Simulation summary

According to GGA-PBEsol, Al2PSb (P3m1) (-4.5% biaxial strain in the (0001) plane, other dimensions held) has an avg. NN distance r_NN of 2.390 Å, a smallest first-neighbour distance of aluminum of 2.333 Å and a longest Al bond length in the first coordination shell of 2.602 Å.

According to GGA-PBEsol, a (11-20)-oriented surface of PbSi5 (P3m1, trigonal) (thickness t = 8.0 Å) has an avg. NN distance r_NN of 2.384 Å, a height difference between the highest and lowest nuclei in the film of 7.399 Å and a min. internuclear distance of 2.301 Å.

At the GGA-PBEsol level, zinc-blende SiGe (-2.4% (001) biaxial strain, out-of-plane dimension fixed) shows an avg. NN distance r_NN of 2.368 Å, a smallest first-neighbour distance of silicon of 2.368 Å and a longest Si bond length in the first coordination shell of 2.368 Å.

At the r²SCAN level, TiSiO4 (C2, monoclinic) (+4.5% axial strain along [001] at fixed cross-section) shows an avg. NN distance r_NN of 1.695 Å, a smallest first-neighbour distance of silicon of 1.613 Å and a longest Si bond length in the first coordination shell of 1.627 Å.

At the GGA-PBEsol level, CdPdF6 (R-3, rhombohedral) (at the lattice parameters of CdSnF6) shows an avg. NN distance r_NN of 1.971 Å and a mean bond length between the Pd site and its 6 nearest neighbours of 1.933 Å.

At the GGA-PBEsol level, BeTaSi (P6_3/mmc, hexagonal) (at the lattice parameters of BeHfSi) shows an avg. NN distance r_NN of 2.339 Å and a mean bond length between the Ta site and its 12 nearest neighbours of 2.762 Å.

At the r²SCAN level, MoC2 (P6/mmm, hexagonal) (at the lattice parameters of MoB2) shows an avg. NN distance r_NN of 1.965 Å and a mean bond length between the C site and its 3 nearest neighbours of 1.743 Å.

According to GGA-PBEsol, the (100) surface of MoPtNi (Imm2) (6.7 Å film) has an avg. NN distance r_NN of 2.529 Å, a height difference between the highest and lowest nuclei in the film of 5.249 Å and a min. internuclear distance of 2.481 Å.

At the GGA-PBEsol level, TaTiMo (P3m1, trigonal) (at the lattice parameters of TaWMo) shows an avg. NN distance r_NN of 2.719 Å and a mean bond length between the Ti site and its 8 nearest neighbours of 2.772 Å.

At the GGA-PBEsol level, InAlN2 (R-3m, rhombohedral) (at the lattice parameters of ScAlN2) shows an avg. NN distance r_NN of 2.094 Å and a mean bond length between the In site and its 6 nearest neighbours of 2.232 Å.

At the GGA-PBEsol level, C15 HfZn2 (+1.6% (001) biaxial strain, out-of-plane dimension fixed) shows an avg. NN distance r_NN of 2.721 Å, a smallest first-neighbour distance of zinc of 2.577 Å and a longest Zn bond length in the first coordination shell of 2.598 Å.

At the GGA-PBEsol level, a (010)-oriented surface of In6As5Sb (Cm, monoclinic) (thickness t = 13.1 Å) shows an avg. NN distance r_NN of 2.636 Å, a height difference between the highest and lowest nuclei in the film of 11.50 Å and a min. internuclear distance of 2.610 Å.